perovskite LaWN3, temperature: 300 K
functional: r²SCAN
a-axis lattice thermal conductivity of a single 100 nm grain: 6.1 W m-1 K-1
κ_L along b in a single 100 nm grain: 6.1 W m-1 K-1
lattice thermal conductivity along the c axis within a single 100 nm grain: 4.9 W m-1 K-1

Ca3RuO6 (P21/c), temperature: 600 K
functional: r²SCAN
a-axis lattice thermal conductivity of a single 100 nm grain: 1.7 W m-1 K-1
κ_L along b in a single 100 nm grain: 1.6 W m-1 K-1
lattice thermal conductivity along the c axis within a single 100 nm grain: 1.8 W m-1 K-1

rosiaite-type CaSb2O6, temperature: 300 K
functional: r²SCAN
a-axis lattice thermal conductivity of a single 100 nm grain: 10 W m-1 K-1
κ_L along b in a single 100 nm grain: 10 W m-1 K-1
lattice thermal conductivity along the c axis within a single 100 nm grain: 3.8 W m-1 K-1

BaNbO2N (P4mm), temperature: 300 K
functional: r²SCAN
a-axis lattice thermal conductivity of a single 100 nm grain: 7.9 W m-1 K-1
κ_L along b in a single 100 nm grain: 7.9 W m-1 K-1
lattice thermal conductivity along the c axis within a single 100 nm grain: 4.5 W m-1 K-1

BeP2O6 (P21/c), at 600 K
functional: r²SCAN
a-axis lattice thermal conductivity of a single 100 nm grain: 1.8 W m-1 K-1
κ_L along b in a single 100 nm grain: 2.2 W m-1 K-1
lattice thermal conductivity along the c axis within a single 100 nm grain: 3.0 W m-1 K-1

Ca2ScTaO6 (P21/c), at 300 K
functional: r²SCAN
a-axis lattice thermal conductivity of a single 100 nm grain: 3.7 W m-1 K-1
κ_L along b in a single 100 nm grain: 3.4 W m-1 K-1
lattice thermal conductivity along the c axis within a single 100 nm grain: 3.8 W m-1 K-1

NiPt2O6 (P-31m), temperature: 300 K
functional: r2SCAN+U
remark: metallic, and in good metals electrons carry most of the heat; the lattice part leaves out scattering by electrons, so may be too high
a-axis lattice thermal conductivity of a single 100 nm grain: 16 W m-1 K-1
κ_L along b in a single 100 nm grain: 16 W m-1 K-1
lattice thermal conductivity along the c axis within a single 100 nm grain: 6.4 W m-1 K-1

BaUO4 (Pbcm), temperature: 600 K
functional: r²SCAN
a-axis lattice thermal conductivity of a single 100 nm grain: 1.1 W m-1 K-1
κ_L along b in a single 100 nm grain: 1.5 W m-1 K-1
lattice thermal conductivity along the c axis within a single 100 nm grain: 1.7 W m-1 K-1

Ba2ZnBi2 (Ibam), temperature: 300 K
functional: r2SCAN+rVV10
a-axis lattice thermal conductivity of a single 100 nm grain: 0.98 W m-1 K-1
κ_L along b in a single 100 nm grain: 0.78 W m-1 K-1
lattice thermal conductivity along the c axis within a single 100 nm grain: 1.2 W m-1 K-1

Sr5Ta4O15 (P-3c1), temperature: 600 K
functional: r²SCAN
a-axis lattice thermal conductivity of a single 100 nm grain: 1.9 W m-1 K-1
κ_L along b in a single 100 nm grain: 1.9 W m-1 K-1
lattice thermal conductivity along the c axis within a single 100 nm grain: 1.5 W m-1 K-1

PdSnF6 (R-3), temperature: 300 K
functional: r²SCAN
a-axis lattice thermal conductivity of a single 100 nm grain: 3.6 W m-1 K-1
κ_L along b in a single 100 nm grain: 3.6 W m-1 K-1
lattice thermal conductivity along the c axis within a single 100 nm grain: 4.9 W m-1 K-1

Ca2CoTeO6 (P21/c), temperature: 600 K
functional: r2SCAN+U
a-axis lattice thermal conductivity of a single 100 nm grain: 2.3 W m-1 K-1
κ_L along b in a single 100 nm grain: 2.3 W m-1 K-1
lattice thermal conductivity along the c axis within a single 100 nm grain: 2.4 W m-1 K-1

Ba3AlN3 (P63/m), temperature: 300 K
functional: r²SCAN
a-axis lattice thermal conductivity of a single 100 nm grain: 1.3 W m-1 K-1
κ_L along b in a single 100 nm grain: 1.3 W m-1 K-1
lattice thermal conductivity along the c axis within a single 100 nm grain: 2.8 W m-1 K-1

KZn4SbO7 (P63mc), at 300 K
functional: r²SCAN
a-axis lattice thermal conductivity of a single 100 nm grain: 3.5 W m-1 K-1
κ_L along b in a single 100 nm grain: 3.5 W m-1 K-1
lattice thermal conductivity along the c axis within a single 100 nm grain: 3.0 W m-1 K-1

Mg2Mn3O8 (C2/m), at 300 K
functional: r2SCAN+U
a-axis lattice thermal conductivity of a single 100 nm grain: 7.5 W m-1 K-1
κ_L along b in a single 100 nm grain: 12 W m-1 K-1
lattice thermal conductivity along the c axis within a single 100 nm grain: 14 W m-1 K-1

BaGaGeH (P3m1), temperature: 300 K
functional: r²SCAN
a-axis lattice thermal conductivity of a single 100 nm grain: 5.7 W m-1 K-1
κ_L along b in a single 100 nm grain: 5.7 W m-1 K-1
lattice thermal conductivity along the c axis within a single 100 nm grain: 3.8 W m-1 K-1

chalcopyrite LiGaTe2, temperature: 300 K
functional: r2SCAN+rVV10
a-axis lattice thermal conductivity of a single 100 nm grain: 2.8 W m-1 K-1
κ_L along b in a single 100 nm grain: 2.8 W m-1 K-1
lattice thermal conductivity along the c axis within a single 100 nm grain: 3.5 W m-1 K-1

MgSeO3 (Pnma), temperature: 600 K
functional: r²SCAN
a-axis lattice thermal conductivity of a single 100 nm grain: 2.6 W m-1 K-1
κ_L along b in a single 100 nm grain: 2.9 W m-1 K-1
lattice thermal conductivity along the c axis within a single 100 nm grain: 2.7 W m-1 K-1

γ-In2Se3, temperature: 600 K
functional: r2SCAN+rVV10
a-axis lattice thermal conductivity of a single 100 nm grain: 0.53 W m-1 K-1
κ_L along b in a single 100 nm grain: 0.53 W m-1 K-1
lattice thermal conductivity along the c axis within a single 100 nm grain: 0.54 W m-1 K-1

InS (R3m), temperature: 600 K
functional: r2SCAN+rVV10
a-axis lattice thermal conductivity of a single 100 nm grain: 4.5 W m-1 K-1
κ_L along b in a single 100 nm grain: 4.5 W m-1 K-1
lattice thermal conductivity along the c axis within a single 100 nm grain: 0.59 W m-1 K-1

Cs2SnSe3 (C2/m), temperature: 300 K
functional: r2SCAN+rVV10
a-axis lattice thermal conductivity of a single 100 nm grain: 0.25 W m-1 K-1
κ_L along b in a single 100 nm grain: 0.44 W m-1 K-1
lattice thermal conductivity along the c axis within a single 100 nm grain: 0.24 W m-1 K-1

AlGeSe3 (P-31m), temperature: 300 K
functional: r2SCAN+rVV10
a-axis lattice thermal conductivity of a single 100 nm grain: 5.2 W m-1 K-1
κ_L along b in a single 100 nm grain: 5.2 W m-1 K-1
lattice thermal conductivity along the c axis within a single 100 nm grain: 0.73 W m-1 K-1

Cs2Zr(IO3)6 (R-3), at 300 K
functional: r²SCAN
a-axis lattice thermal conductivity of a single 100 nm grain: 0.86 W m-1 K-1
κ_L along b in a single 100 nm grain: 0.86 W m-1 K-1
lattice thermal conductivity along the c axis within a single 100 nm grain: 0.92 W m-1 K-1

BaSrMgSb2 (Cmc21), temperature: 300 K
functional: r2SCAN+rVV10
a-axis lattice thermal conductivity of a single 100 nm grain: 1.9 W m-1 K-1
κ_L along b in a single 100 nm grain: 1.0 W m-1 K-1
lattice thermal conductivity along the c axis within a single 100 nm grain: 1.3 W m-1 K-1

La2Ni2O5 (P42/m), temperature: 300 K
functional: r2SCAN+U
a-axis lattice thermal conductivity of a single 100 nm grain: 4.7 W m-1 K-1
κ_L along b in a single 100 nm grain: 4.7 W m-1 K-1
lattice thermal conductivity along the c axis within a single 100 nm grain: 8.2 W m-1 K-1

Sr2GeO4 (Fddd), temperature: 300 K
functional: r²SCAN
a-axis lattice thermal conductivity of a single 100 nm grain: 3.3 W m-1 K-1
κ_L along b in a single 100 nm grain: 3.8 W m-1 K-1
lattice thermal conductivity along the c axis within a single 100 nm grain: 3.5 W m-1 K-1

MnSc2CrO6 (P21/c), temperature: 300 K
functional: r2SCAN+U
a-axis lattice thermal conductivity of a single 100 nm grain: 5.5 W m-1 K-1
κ_L along b in a single 100 nm grain: 6.4 W m-1 K-1
lattice thermal conductivity along the c axis within a single 100 nm grain: 4.2 W m-1 K-1

WTeSe (P-3m1), at 300 K
functional: r2SCAN+rVV10
a-axis lattice thermal conductivity of a single 100 nm grain: 17 W m-1 K-1
κ_L along b in a single 100 nm grain: 17 W m-1 K-1
lattice thermal conductivity along the c axis within a single 100 nm grain: 0.35 W m-1 K-1